When electrons in LiYbAlF6 (P-31c) is calculated with r2SCAN with spin–orbit coupling (remark: The undoped crystal's own electrons and holes change the coefficient by 10 μV/K or more up to 10²⁰ per cm³ at 300 K, up to 10²⁰ at 600 K and up to 10²⁰ at 900 K, and the second set's often at heavier doping and lower temperature too. Those values hang on the overlap, and on giving electrons and holes the same relaxation time. r2SCAN can close a real gap), the S at carrier concentration 1e+18 cm⁻³ and T = 300 K is -37 uV/K, the S at carrier concentration 1e+19 cm⁻³ and T = 300 K is -36 uV/K, the S at carrier concentration 1e+20 cm⁻³ and T = 300 K is -35 uV/K and the S at carrier concentration 1e+21 cm⁻³ and T = 300 K is -17 uV/K.
We ran HSE06 with spin–orbit coupling on positive charge carriers (holes) in rhombohedral Ba3InRhO6 (R-3c) and found that its S at carrier concentration 1e+18 cm⁻³ and T = 300 K is 739 uV/K, its S at carrier concentration 1e+19 cm⁻³ and T = 300 K is 541 uV/K, its S at carrier concentration 1e+20 cm⁻³ and T = 300 K is 342 uV/K and its S at carrier concentration 1e+21 cm⁻³ and T = 300 K is 144 uV/K.
When holes in scheelite-type CaMoO4 (I41/a) is calculated with r2SCAN with spin–orbit coupling, the S at carrier concentration 1e+18 cm⁻³ and T = 300 K is 735 uV/K, the S at carrier concentration 1e+19 cm⁻³ and T = 300 K is 537 uV/K, the S at carrier concentration 1e+20 cm⁻³ and T = 300 K is 342 uV/K and the S at carrier concentration 1e+21 cm⁻³ and T = 300 K is 164 uV/K.
When positive charge carriers (holes) in monoclinic BaTiV2O8 (C2/m) is calculated with HSE06 with spin–orbit coupling, the S at carrier concentration 1e+18 cm⁻³ and T = 300 K is 666 uV/K, the S at carrier concentration 1e+19 cm⁻³ and T = 300 K is 467 uV/K, the S at carrier concentration 1e+20 cm⁻³ and T = 300 K is 271 uV/K and the S at carrier concentration 1e+21 cm⁻³ and T = 300 K is 91 uV/K.
When positive charge carriers (holes) in tetragonal C10H8CdN2O4S (P-421m) is calculated with r2SCAN with spin–orbit coupling, the S at carrier concentration 1e+18 cm⁻³ and T = 300 K is 631 uV/K, the S at carrier concentration 1e+19 cm⁻³ and T = 300 K is 433 uV/K, the S at carrier concentration 1e+20 cm⁻³ and T = 300 K is 235 uV/K and the S at carrier concentration 1e+21 cm⁻³ and T = 300 K is 59 uV/K.
When positive charge carriers (holes) in α-CaAlF5 is calculated with r2SCAN with spin–orbit coupling (remark: The holes are so heavy that they may hop rather than move in bands, which the calculation assumes), the S at carrier concentration 1e+18 cm⁻³ and T = 300 K is 767 uV/K, the S at carrier concentration 1e+19 cm⁻³ and T = 300 K is 569 uV/K, the S at carrier concentration 1e+20 cm⁻³ and T = 300 K is 373 uV/K and the S at carrier concentration 1e+21 cm⁻³ and T = 300 K is 190 uV/K.
We ran r2SCAN with spin–orbit coupling on negative charge carriers (e⁻) in tetragonal CaRh2Ge2 (I4/mmm) (remark: The undoped crystal's own electrons and holes change the coefficient by 10 μV/K or more up to 10²¹ per cm³ at 300 K, up to 10²¹ at 600 K and up to 10²¹ at 900 K, and the second set's often at heavier doping and lower temperature too. Those values, of which some even have their sign reversed, hang on the overlap, and on giving electrons and holes the same relaxation time. HSE06 gives these bands no gap) and found that its S at carrier concentration 1e+18 cm⁻³ and T = 300 K is 0 uV/K, its S at carrier concentration 1e+19 cm⁻³ and T = 300 K is 0 uV/K, its S at carrier concentration 1e+20 cm⁻³ and T = 300 K is 0 uV/K and its S at carrier concentration 1e+21 cm⁻³ and T = 300 K is 0 uV/K.
We ran HSE06 with spin–orbit coupling on negative charge carriers (e⁻) in monoclinic Ba2GaSnAs (P21/m) and found that its S at carrier concentration 1e+18 cm⁻³ and T = 300 K is -416 uV/K, its S at carrier concentration 1e+19 cm⁻³ and T = 300 K is -342 uV/K, its S at carrier concentration 1e+20 cm⁻³ and T = 300 K is -160 uV/K and its S at carrier concentration 1e+21 cm⁻³ and T = 300 K is -36 uV/K.